Computed values

Q: What does r²SCAN give for a statistically disordered mixed crystal of GdSc0.5Al0.5O3 (space group #62)?
A: The volume is 11.5 Å^3/atom.

Q: What does r²SCAN give for SnRuCe (space group #12)?
A: The ⟨V_Bader⟩(Ce) is 21.4 Å^3, the ⟨V_Bader⟩(Ru) is 21.7 Å^3 and the ⟨V_Bader⟩(Sn) is 25.5 Å^3.

Q: What does r²SCAN give for AuRh4Ca2Sb3 (space group #115)?
A: The ρλ product along the least favorable axis is 22.3 ×10⁻¹⁶ Ω m².

Q: What does HSE06 give for C12H9MnO3S (space group P21/m)?
A: The theoretical direct band gap is 2.68 eV and the theoretical SOC-corrected band gap is 2.68 eV.

Task: estimate the r²SCAN+rVV10 result for InAgTeSe (space group #9).
Answer: valence-band hole effective mass at an angle of 14° to the reciprocal axis c* 0.30 m₀, effective mass of holes in the b direction 0.68 m₀ and m_h at 14° to [100] 0.72 m₀

Task: estimate the r²SCAN result for Zn6ScCa5 (space group #65).
Answer: volume-normalized absorption cross section of a small nanosphere in water (400–700 nm) 27 μm²/μm³ and volume-normalized absorption cross section of a small nanosphere in water (700–1350 nm) 7.8 μm²/μm³

Q: What does LDA (VWN) give for Au5Y (space group #191) (on the lattice of YZn5)?
A: The average DOS within approximately ±0.2 eV of the Fermi level is 0.583 states/eV per atom.

Task: estimate the r²SCAN result for CuIrLa (space group #62).
Answer: formation energy -0.44 eV per atom